Simulation summary

BaCu4As2 in R-3m | OFR2 | conventional cell volume (hexagonal axes, Z = 3): 366.4 Å³
Pt2Sn3 in P6_3/mmc | SevenNet-0 (machine-learned potential) | volume of the conventional unit cell (10 atoms): 223.9 Å³
Ca4AuHg3 in P4/mmm | r2SCAN meta-GGA | unit cell volume: 205.6 Å³ | number of atoms in the cell: 8
InNbCu4 in F-43m | vdW-DF-cx (remark: doubtful) | unit cell volume: 333.5 Å³ | number of formula units Z: 4
COSCl2 in P2_1/c | r²SCAN+rVV10 | unit cell volume: 416.2 Å³ | number of formula units Z: 4
HfPbO4 in Cmmm | MACE-MPA-0 (machine-learned potential) | unit cell volume: 164.6 Å³ | number of formula units Z: 2
YMg3V4O12 in P1 | r2SCAN meta-GGA | unit cell volume: 199.0 Å³ | number of atoms in the cell: 20
RhAsTe in Pca21 | GGA-PBEsol | volume of the conventional unit cell: 233.2 Å³ | number of atoms in the cell: 12
titanium dioxide-B | Buckingham (force field) | unit cell volume: 286.5 Å³ | number of atoms in the cell: 24
RhPSe in R3 | r2SCAN meta-GGA | volume of the unit cell (hexagonal axes, 36 atoms): 594.4 Å³ | volume per atom: 16.51 Å³
CsBiO3 in P6_3/mmc | r²SCAN+rVV10 | volume of the conventional unit cell: 211.2 Å³ | number of formula units Z: 2 | volume per atom: 21.12 Å³
ZrV2Se4 in Cm | r2SCAN meta-GGA | volume of the unit cell: 296.0 Å³ | number of atoms in the cell: 14 | volume per atom: 21.14 Å³
MnCo2Ga3 in P-3m1 | r2SCAN meta-GGA | unit cell volume (Z = 1): 74.88 Å³
Sc2N in R-3m | rMS-RPBEl | cell volume (hexagonal axes): 296.9 Å³ | number of atoms in the cell: 18
Ba2ZrSnO6 in Fm-3m | PW91 | volume of the unit cell: 597.7 Å³ | number of atoms in the cell: 40 | volume per atom: 14.94 Å³
In2Sc3P3N2 in C2/m | r2SCAN meta-GGA | cell volume (Z = 2): 343.2 Å³